When rhombohedral GdKTe2 (R-3m) is calculated with LDA, the largest spin moment on one atom is 6.902 μB.
When CuNbO3F (P-1) (at 300 K) is calculated with r²SCAN, the median speed (heat carriers along the best direction) is 2.5 km/s and the median lifetime (heat carriers along the best direction) is 9.1 ps.
When CaMg2Sb2 (P-3m1) (at 300 K) is calculated with r2SCAN+rVV10, the median free path (heat carriers) is 49 nm, the median speed (heat carriers) is 2.3 km/s and the median lifetime (heat carriers) is 19 ps.
We ran mBEEF on trigonal zirconium tungstate (ZrW2O8) (P-3m1) and found that its electron effective mass is 0.86 electron masses.
When triclinic Ba2CeO6W (P-1) is calculated with HSE, the calculated least direct gap is 1.12 eV.
When La2PdPt3Sn4 (P-4m2) is calculated with r²SCAN, the states at the Fermi level per eV per atom of its element (La 5d) is 0.79, the states at the Fermi level per eV per atom of its element (La 4f) is 0.11, the states at the Fermi level per eV per atom of its element (Pd 4d) is 0.31, the states at the Fermi level per eV per atom of its element (Pt 5d) is 0.27, the states at the Fermi level per eV per atom of its element (Sn 5s) is 0.039 and the states at the Fermi level per eV per atom of its element (Sn 5p) is 0.41.
When B0.7N0.3 glass (3.190 g/cc) is calculated with r²SCAN (remark: a learned potential made the glass), the static dielectric constant is 11.8.
When a substitutional Cu impurity at the Zn site in monoclinic Li2Se4SnZn (Pc) (defect formation energy minimized over growth conditions) is calculated with r2SCAN with HSE06 band edges, the formation energy with Fermi level at valence band top (charge +1) is 0.23 eV, the formation energy with Fermi level at valence band top (charge 0) is 0.43 eV and the formation energy with Fermi level at valence band top (charge -1) is 1.57 eV.
We ran GGA-PBEsol on Ba3Pb3Sr2Ta4O18 (P-6) and found that its formation energy is -2.65 eV per atom.
We ran SevenNet-0 (machine-learned potential) on Cs2Ca2AsSb (P4mm) (remark: doubtful: it relaxed to a cell whose proportions differ from the given one's by over 8%) and found that its elastic constant C44 is 7.37 GPa, its Poisson's ratio (Hill average) is 0.281, its longitudinal speed of sound in a polycrystal is 2.811 km/s, its transverse speed of sound in a polycrystal is 1.550 km/s and its elastic Debye temperature is 148.4 K.
We ran r²SCAN on tetragonal BiIn4Sn4 (I4/mmm) and found that its field gradient Vzz (In) is 1.84 ×10²¹ V/m², its field gradient's asymmetry (In) is 0.69, its quadrupole coupling size (In) is 34.4 MHz, its highest NQR line (In) is 5.51 MHz, its field gradient Vzz (Sn) is -2.31 ×10²¹ V/m² and its field gradient's asymmetry (Sn) is 0.37.
When monoclinic Al5NiRu4 (C2/m) is calculated with HSE, the volume is 12.9 Å³ per atom.